## Ge1 Ir1 Zr1 (Pnma)
r2SCAN results
400–700 nm absorption cross section per volume of a sphere in water in the small-particle limit: 11 μm²/μm³
700–1350 nm absorption cross section per volume of a sphere in water in the small-particle limit: 3.5 μm²/μm³